crystal, symmetry, method, volume of the conventional unit cell (12 atoms) [Å³]
CaMgTeSO8, P3m1, DFT-r2SCAN, 167.0